Computed values

We ran r2SCAN+rVV10 on Rb<sub>2</sub>BeSe<sub>2</sub> in Ibam and found that its 4p orbital population per Rb atom (occupied states) is 6.0, its occupied Rb 4p band center relative to the valence band maximum is -10.80 eV, its 4p orbital population per Se atom (occupied states) is 4.9 and its occupied Se 4p band center relative to the valence band maximum is -1.45 eV.